{"compound": "orthorhombic InGaPSb", "space_group": "Pmm2, No. 25", "method": "DFT-PBEsol", "volume of the conventional unit cell [Å³]": 107.4, "number of atoms in the cell": 4}